Simulation summary

compound, space group, method, result
Sn₃Ni₁₂Sb, "Pmm2, No. 25", PBEsol, unit cell volume 198.7 Å³; number of formula units Z 1
VAgCs₂S₄, "Fddd, No. 70", vdW-DF-cx, unit cell volume 1909 Å³; number of formula units Z 8; volume per atom 29.83 Å³
BaCaTe2, P63/mmc, SCAN+rVV10, unit cell volume 298.1 Å³; number of formula units Z 2; volume per atom 37.27 Å³
Ta₁₇La₂, "I4/mmm, No. 139", r2SCAN, cell volume V 751.6 Å³; number of atoms in the cell 38
wurtzite GaN, P63mc, vdW-DF3-opt2, volume of the conventional unit cell (Z = 2) 46.32 Å³
Sb₄SeS₂Te₃, "Cm, No. 8", PBEsol, cell volume V 560.7 Å³; number of formula units Z 2
Bi₂Mg₂AsP, "C2, No. 5", PBEsol, cell volume 314.0 Å³; number of formula units Z 2; volume per atom 26.17 Å³
beta-AlNi, -, PET-MAD-S 1.6 (machine-learned potential), unit-cell volume 23.47 Å³; number of atoms in the cell 2